Computed values

According to r2SCAN with spin–orbit coupling, n-type carriers in Ba₅Sb₃F in I4/mcm (remark: The undoped crystal's own electrons and holes change the coefficient by 10 μV/K or more up to 10¹⁸ per cm³ at 900 K, and the second set's often at heavier doping and lower temperature too. Those values hang on the gap, and on giving electrons and holes the same relaxation time. r2SCAN usually makes a gap too narrow. HSE06 gives these bands a gap of 0.95 eV) has a maximum PF/τ at 300 K of 11 ×10¹⁰ W/(m K² s), a maximum PF/τ at 600 K of 25 ×10¹⁰ W/(m K² s) and a maximum PF/τ at 900 K of 32 ×10¹⁰ W/(m K² s).